First-principles data

MnC6O2N6H8 (#12) by r2SCAN+rVV10 -> unit cell volume (46 atoms) 503.2 Å³
LiMoO2 (#2) by r2SCAN+U -> unit cell volume 148.0 Å³, number of atoms in the cell 16
Ga3N4Ti (#221) by GFN1-xTB (tight binding) -> unit cell volume (Z = 1) 79.60 Å³
PdSb2U (#129) by r2SCAN+rVV10 -> unit cell volume 185.9 Å³, number of formula units Z 2
Rb3BP2 (C2/c) by r2SCAN+rVV10 -> unit cell volume 764.4 Å³, number of formula units Z 4, volume per atom 31.85 Å³
SrPbCrReO6 (F-43m) by DFT (PBEsol) (remark: doubtful) -> unit cell volume 473.7 Å³, number of atoms in the cell 40, volume per atom 11.84 Å³
Al3Bi3In3P2Sb (#25) by PET-OMAD-S (machine-learned potential) -> unit cell volume (12 atoms) 356.4 Å³
Ag2GeHgSe2Te2 (#1) by PET-OMat-S+D3(BJ) (machine-learned potential) -> unit cell volume (8 atoms) 228.3 Å³